DFT results

crystal, space group, case, method, remark, energy of formation [eV per atom]
Ti₃Au₂Ga₃, Immm, -, r2SCAN, -, -0.42
In₂GaAlSb₄, Pm, -, r2SCAN, -, -0.23
Mg₂Cd₄AlGa, Amm2, 1/1 SL, PET-OMAD-S (machine-learned potential), -, -0.03
YbPd₂Ge₂, I4/mmm, -, r2SCAN, -, -0.76
C₁₅H₁₅ClF₃NO₃S, P-1, -, r2SCAN+rVV10, -, -0.37
YIr₂P, I4₁/amd, -, r2SCAN, -, -1.10
NaTl₂IrCl₆, Fm-3m, -, r2SCAN+rVV10, -, -1.22
CsAlI4, Pnma, -, r2SCAN+rVV10, -, -1.16
ScNiGe, P-62m, -, WC, doubtful: it includes the strain energy of another functional's geometry, -0.83
MgFeCrO₄, P4₁22, -, r2SCAN+U, -, -2.35
MgTa₂O₄, Pnnm, -, r2SCAN, -, -2.72
CuV₂Te₄, Fd-3m, -, r2SCAN+rVV10, -, -0.41
LiTl₃U₂Se₆, C2/m, -, r2SCAN+rVV10, -, -1.15
Sc4Ni2C5, Pmm2, -, r2SCAN, -, -0.54
SnSbS₂Cl, P2₁/m, -, r2SCAN+rVV10, -, -0.57
beta-LiRhO₂, -, -, PBEsol, -, -1.31
CuIn₂AsSe₂, I-4m2, -, r2SCAN+rVV10, -, -0.47
AuPbAs, R3m, -, PBEsol, -, 0.30
TbB₂, P6/mmm, -, optB88-vdW, -, -0.58
BaSr₂TeSeS, P1, 1/1 SL, MACE-MPA-0+D3(BJ) (machine-learned potential), -, -2.02
NaSrAlF₆, P312, -, HSE06, -, -3.69
Hf₅C₄O, Immm, -, r2SCAN, -, -1.51
Ga₂Al₂P₃Sb, P3m1, -, SevenNet-0 (machine-learned potential), -, -0.41
Rh₃IrPt₄, C2/m, -, r2SCAN, -, 0.02
In₆AlAs₆Sb, R3m, -, PBEsol, -, -0.18
Hf₆ZrSnO₁₆, P-42m, -, r2SCAN, -, -3.50
BaSrGa4O8, Imm2, -, r2SCAN, -, -2.47
BiSb3As4S4, Cm, -, r2SCAN+D3(BJ), -, -0.14
kesterite Cu₂ZnGeS₄, -, -, vdW-DF2, -, -0.53
Rb₂AgVS₄, Fddd, -, optB88-vdW, -, -1.07
CoSn₂, I4/mcm, -, OFR2, -, -0.02
NaTl₄Cl₅, C2/m, -, r2SCAN+rVV10, -, -1.36